Simulation summary

DD-RSH-CAM gives BaSr2CaSe4 [#10] (-2% uniaxial strain along [100]) a computed direct band gap of 3.523 eV.

WC gives rhombohedral Al4C3 [#166] (+3.38% shear strain between [1-100] and [0001]) a computed direct band gap of 1.958 eV.

HSE06 predicts that Sn4Ge10SiC [#1] (-1.5% biaxial strain in the (001) plane) has a computed direct band gap of 0.196 eV.

r2SCAN gives Cd2SeTe [#160] a computed direct band gap of 0.604 eV.

When bulk MgTiO3 (R-3) is measured, the band gap is 3.7 eV (298 K). sX-LDA gives the MgTiO3 (100) surface [#2] (10.0 Å film) a computed direct band gap of 5.150 eV.

Measurements on unstrained CdSe (wurtzite, P63mc) find a band gap of 1.73 eV (at Γ). PBEsol predicts that wurtzite CdSe [#186] (+2% biaxial strain in the (10-10) plane, other dimensions held) has a computed direct band gap of 0.406 eV.

PBEsol gives Ag2MgSiO4 [I-4] a computed direct band gap of 0.942 eV.

r2SCAN gives AlInGaBAs4 [#6] (at 3 GPa) a computed direct band gap of 0.701 eV.